Compound	Space group	System	Functional	Remark	Result
CsSc(SeO4)2	P-3, No. 147	-	r2SCAN+rVV10	-	K0 22 GPa
NiCu2Au	I-4m2	-	DFT-r2SCAN	-	ε″ (interband, 3 eV) 11; ε″ (interband, 5 eV) 5.2
InP/In0.75Ga0.25As0.5P0.5 heterojunction on AlP0.4375Sb0.5625(001)	-	-	HSE06 + spin-orbit coupling	-	CBO (In0.75Ga0.25As0.5P0.5 relative to InP) -0.177 eV; VBO (InP relative to In0.75Ga0.25As0.5P0.5) -0.234 eV; computed bandgap of InP 1.392 eV; computed bandgap of In0.75Ga0.25As0.5P0.5 0.981 eV
LiMnIrH6	F-43m, No. 216	-	DFT-r2SCAN	-	energy separation to the next valence band of the same spin 0.00 eV
PtCuAu6	P4/mmm, No. 123	-	DFT-r2SCAN	-	reflectivity (450 nm) 52 %; reflectivity (550 nm) 59 %; reflectivity (633 nm) 64 %; reflectivity (650 nm) 66 %
diniobium carbide	P-3m1, No. 164	conduction electrons	r2SCAN + spin-orbit coupling	The undoped crystal's own electrons and holes change the coefficient by 10 μV/K or more up to 10²¹ per cm³ at 300 K, up to 10²¹ at 600 K and up to 10²¹ at 900 K, and the second set's often at heavier doping and lower temperature too. Those values hang on the overlap, and on giving electrons and holes the same relaxation time. r2SCAN can close a real gap. HSE06 gives these bands no gap	thermoelectric power (TEP) at 900 K with doping of 1e+18 per cubic centimetre -42 μV/K; thermoelectric power (TEP) at 900 K with doping of 1e+19 per cubic centimetre -42 μV/K; thermoelectric power (TEP) at 900 K with doping of 1e+20 per cubic centimetre -42 μV/K; thermoelectric power (TEP) at 900 K with doping of 1e+21 per cubic centimetre -48 μV/K
La3Pt2CuIn3	P-62m, No. 189	-	DFT-r2SCAN	-	phonon energy ħω below which 50% of the resistivity ρ(77 K) arises 9.5 meV
MgV4S8	P-1, No. 2	-	DFT-r2SCAN	-	principal component of the electric field gradient at the magnesium site -0.78 ×10²¹ V/m²; (Vxx − Vyy)/Vzz at the Mg site 0.58; abs(CQ) for Mg 3.76 MHz; maximum magnesium nuclear quadrupole resonance (NQR) frequency 1.07 MHz
Ti2NiGa3	Pmm2, No. 25	-	DFT-r2SCAN	-	avg. Bader charge (Ti) 1.23 e; avg. Bader charge (Ni) -0.75 e; avg. Bader charge (Ga) -0.57 e
Rb3ErY2S6	C2/m, No. 12	-	r2SCAN+rVV10	-	average volume per atom 26.8 A^3/atom
K3YI6	R-3, No. 148	-	r2SCAN+rVV10	-	avg. Bader vol. (K) 23.0 Å3; avg. Bader vol. (Y) 15.8 Å3; avg. Bader vol. (I) 57.5 Å3
Cu2ZnO4	Fd-3m	(100) surface, ending in half a plane of Zn over 2 O, from the bulk band edges	DFT-r2SCAN	-	surface EA 5.76 eV
SnTe5	P2/m	-	r2SCAN+rVV10	-	Sn-5s N(EF) per eV per Sn atom 0.18; Sn-5p N(EF) per eV per Sn atom 0.10; Te-5s N(EF) per eV per Te atom 0.020; Te-5p N(EF) per eV per Te atom 0.40
yttrium orthosilicate	P21/c, No. 14	-	DFT-r2SCAN	-	phonon cutoff frequency 1074 cm^-1; highest Γ-point LO phonon wavenumber 1068 cm^-1; ⟨ωph⟩ 411 cm^-1; Debye temp. (from avg. phonon frequency) 788 K; largest phonon DOS gap 243 cm^-1; zero-point energy (ZPE) 76.4 meV/atom
CaAgF3	R3c	-	DFT-HSE06	-	computed energy band gap 4.32 eV
neodymium antimonide	Fm-3m, No. 225	conduction electrons	r2SCAN + spin-orbit coupling	The undoped crystal's own electrons and holes change the coefficient by 10 μV/K or more up to 10²⁰ per cm³ at 300 K, up to 10²¹ at 600 K and up to 10²¹ at 900 K, and the second set's often at heavier doping and lower temperature too. Those values hang on the overlap, and on giving electrons and holes the same relaxation time. r2SCAN can close a real gap. In the DFT code and without spin-orbit coupling, HSE06 gives these bands no gap	thermoelectric power (TEP) at 900 K with doping of 1e+18 per cubic centimetre -20 μV/K; thermoelectric power (TEP) at 900 K with doping of 1e+19 per cubic centimetre -20 μV/K; thermoelectric power (TEP) at 900 K with doping of 1e+20 per cubic centimetre -22 μV/K; thermoelectric power (TEP) at 900 K with doping of 1e+21 per cubic centimetre -32 μV/K